First-principles data

Crystal, Symmetry, Theory, Cell volume per atom [Å³/atom]
Cu3Zn5, Cmmm, DFT (PBEsol), 12.6